Simulation summary

titanium(IV) selenide (TiSe2) (space group P42/mnm) by SCAN+rVV10 → unit cell volume 135.0 Å³, number of formula units Z 2
Li3BiO4 (space group I-43m) by DFT (r2SCAN) → unit cell volume (Z = 8) 653.4 Å³
LaSbO2Te (space group I4mm) by MACE-MPA-0 (machine-learned potential) → unit cell volume 205.6 Å³, number of atoms in the cell 10, volume per atom 20.56 Å³
ordered Hf0.5Ti1.5SiC3 (space group P3m1) by DFT (PBEsol) → unit cell volume (12 atoms) 149.1 Å³
Cu2CdGeSe4 (space group Fmm2) by DFT (PBEsol) → unit cell volume 727.1 Å³, number of atoms in the cell 32
PdNiAu6 (space group I4/mmm) by DFT (r2SCAN) → unit cell volume 261.3 Å³, number of formula units Z 2
TiNb12Sn3 (space group Pmmm) by DFT (r2SCAN) → unit cell volume (16 atoms) 295.5 Å³
CsSnBr2I (space group Amm2) by PET-MAD-S 1.6 (machine-learned potential) → unit cell volume 422.4 Å³, number of atoms in the cell 10
Ga2AlSbAs2 (space group Cm) by SOGGA11 → unit cell volume (12 atoms) 297.2 Å³
Mg5Rh2AgIn2 (space group P4/mbm) by DFT (r2SCAN) → unit cell volume (Z = 2) 376.8 Å³
Zr2FeP2 (space group P21/m) by r2SCAN+rVV10 → unit cell volume (10 atoms) 164.1 Å³
Zn4Ge4TeSe3 (space group P3m1) by vdW-DF3-opt2 → unit cell volume 246.4 Å³, number of formula units Z 1
Si3GeSn2 (space group Imm2) by DFT (PBEsol) → unit cell volume 298.0 Å³, number of atoms in the cell 12, volume per atom 24.84 Å³
Mg3Pd4Ga2 (space group P-3m1) by PET-MAD-S 1.6 (machine-learned potential) → unit cell volume 138.3 Å³, number of atoms in the cell 9
BaNiN (space group Pnma) by DFT (r2SCAN) → unit cell volume 714.6 Å³, number of formula units Z 12
InGa2Al3P6 (space group C2) by hybrid DFT (HSE06) → unit cell volume 510.0 Å³, number of formula units Z 2, volume per atom 21.25 Å³
PbSiP2 (space group P3m1) by PET-OMAD-S+D3(BJ) (machine-learned potential) → unit cell volume (4 atoms) 95.68 Å³
MnAu4Zn (space group C2/m) by DFT (r2SCAN) → unit cell volume (Z = 2) 198.6 Å³
SnGeSb2S5 (space group R3m) by r2SCAN+rVV10 → unit cell volume (hexagonal axes, Z = 3) 654.2 Å³
Ti2TaMoSi4 (space group Pmm2) by DFT (r2SCAN) → unit cell volume 119.6 Å³, number of atoms in the cell 8
Ag2CuVTe4 (space group P-42m) by DFT (LDA) → unit cell volume 215.6 Å³, number of atoms in the cell 8
Pt5Au (space group Cmmm) by EAM (force field) → unit cell volume (Z = 2) 184.3 Å³
cubic LaFeO3 (space group Pm-3m) by DFT (PBEsol) (remark: doubtful) → unit cell volume 55.15 Å³, number of formula units Z 1, volume per atom 11.03 Å³
KLaTiTcO6 (space group P1) by DFT (r2SCAN) → unit cell volume 121.1 Å³, number of formula units Z 1